* MgLaNi2Sb2 [P-3m1]: PBEsol+DMFT linear specific heat coefficient γ 8.112 mJ/(mol K²)
* beta-Cr2N [P-31m], +3% uniaxial strain parallel to [1-100]: PBEsol+DMFT linear specific heat coefficient γ 12.072 mJ/(mol K²)